Computed values

Task: estimate the r2SCAN meta-GGA result for gallium monofluoride (GaF) (space group P4/nmm).
Answer: volume of the conventional unit cell (Z = 2) 64.20 Å³ and volume per atom 16.05 Å³

Task: estimate the GGA-PBE result for vacancy-ordered double perovskite potassium hexaiodoplatinate (space group Fm-3m).
Answer: volume of the conventional unit cell (Z = 4) 1482 Å³

Q: What does GGA-PBEsol give for FeAl5Cd (space group Ama2)?
A: The volume of the conventional unit cell (Z = 4) is 437.2 Å³ and the volume per atom is 15.61 Å³.

Task: estimate the PET-OMAD-S (machine-learned potential) result for ordered Ge0.5Sn0.5 (space group Pmma).
Answer: volume of the conventional unit cell (4 atoms) 114.2 Å³ and volume per atom 28.56 Å³

Q: What does DFT-LDA give for Mn3CdN (space group Pm-3m) (remark: not the ground state)?
A: The volume of the conventional unit cell is 54.59 Å³ and the number of formula units Z is 1.

Q: What does GGA-PBE give for PrFe2Co2Ge2 (space group Pnnm)?
A: The volume of the conventional unit cell (Z = 2) is 214.3 Å³.

Task: estimate the r2SCAN meta-GGA result for Sr2BeUS5 (space group Cmc2_1).
Answer: volume of the conventional unit cell 846.4 Å³, number of atoms in the cell 36 and volume per atom 23.51 Å³

Q: What does r2SCAN meta-GGA give for Y4Co2Pd (space group Cm)?
A: The volume of the conventional unit cell is 660.8 Å³, the number of formula units Z is 4 and the volume per atom is 23.60 Å³.

Task: estimate the r2SCAN meta-GGA result for ZrNi6Pt2 (space group Immm).
Answer: volume of the conventional unit cell 228.0 Å³ and number of formula units Z 2

Task: estimate the vdW-DF3-opt1 result for Sc2ZrNiCu2Al2Ga (space group Amm2).
Answer: volume of the conventional unit cell (Z = 2) 284.6 Å³ and volume per atom 15.81 Å³

Q: What does GGA-PBEsol give for TaAu2Cu (space group P4mm)?
A: The volume of the conventional unit cell (Z = 1) is 62.77 Å³ and the volume per atom is 15.69 Å³.

Task: estimate the GGA-PBE result for Li2Ag (space group P6/mmm).
Answer: volume of the conventional unit cell (Z = 1) 49.03 Å³

Task: estimate the r2SCAN-L result for Hf2CO (space group P4/mmm).
Answer: volume of the conventional unit cell (4 atoms) 47.96 Å³

Q: What does r2SCAN meta-GGA give for tantalum pentoxide (Ta2O5) (space group Pbam)?
A: The volume of the conventional unit cell (14 atoms) is 242.1 Å³ and the volume per atom is 17.29 Å³.

Task: estimate the HSE06 hybrid DFT result for strontium peroxide (SrO2) (space group Immm).
Answer: volume of the conventional unit cell 91.32 Å³ and number of formula units Z 2

Q: What does r2SCAN meta-GGA give for YNi2Zn (space group Pmma)?
A: The volume of the conventional unit cell is 127.2 Å³ and the number of atoms in the cell is 8.

Task: estimate the r2SCAN+D3(BJ)-ATM+SOC result for CsMgAgS2 (space group Cmme).
Answer: volume of the conventional unit cell (Z = 4) 539.4 Å³

Task: estimate the r2SCAN meta-GGA result for CaLaY4 (space group C2/m).
Answer: volume of the conventional unit cell 424.3 Å³, number of formula units Z 2 and volume per atom 35.36 Å³

Task: estimate the GGA-PBEsol result for Pb2HgSn2S5 (space group R-3m).
Answer: volume of the conventional unit cell (hexagonal axes, 30 atoms) 712.1 Å³

Q: What does r2SCAN meta-GGA give for Ir3Cu2 (space group R-3m)?
A: The volume of the conventional unit cell (hexagonal axes, Z = 3) is 201.2 Å³ and the volume per atom is 13.41 Å³.

Q: What does PET-MAD-S 1.6 (machine-learned potential) give for WMoAl2N4 (space group P3m1)?
A: The volume of the conventional unit cell is 89.36 Å³ and the number of atoms in the cell is 8.

Q: What does HSE06 hybrid DFT give for YCuGa5 (space group P4/mmm)?
A: The volume of the conventional unit cell is 126.8 Å³ and the number of atoms in the cell is 7.

Q: What does r2SCAN meta-GGA give for Li3CaHf12N16 (space group Im-3m)?
A: The volume of the conventional unit cell is 720.6 Å³ and the number of atoms in the cell is 64.

Q: What does SOGGA give for ScAg5Si (space group P4/mmm)?
A: The volume of the conventional unit cell (7 atoms) is 123.0 Å³ and the volume per atom is 17.58 Å³.

Task: estimate the vdW-DF3-opt2 result for VRu2Zn (space group P4/mmm).
Answer: volume of the conventional unit cell (4 atoms) 53.23 Å³ and volume per atom 13.31 Å³

Task: estimate the GGA-PBEsol result for Rb2PtSi2 (space group P-3m1).
Answer: volume of the conventional unit cell (Z = 1) 198.6 Å³

Q: What does HSE06 hybrid DFT give for Co2PtAl3 (space group P4/mmm)?
A: The volume of the conventional unit cell is 73.23 Å³ and the number of formula units Z is 1.

Q: What does HSE06 hybrid DFT give for lead orthosilicate (Pb2SiO4) (space group I4/mmm)?
A: The volume of the conventional unit cell (14 atoms) is 185.3 Å³ and the volume per atom is 13.23 Å³.

Q: What does r2SCAN meta-GGA give for SrNi3Ge2 (space group P6_3/mmc)?
A: The volume of the conventional unit cell (Z = 2) is 199.1 Å³.

Q: What does PET-OMat-S (machine-learned potential) give for Ge5Si (space group Imm2)?
A: The volume of the conventional unit cell (12 atoms) is 278.7 Å³.

Task: estimate the optB88-vdW result for CdI2-type tin diselenide.
Answer: volume of the conventional unit cell (Z = 1) 82.38 Å³ and volume per atom 27.46 Å³

Task: estimate the GGA-PBEsol result for Heusler Co2MnGa (space group Fm-3m).
Answer: volume of the conventional unit cell 178.7 Å³ and number of formula units Z 4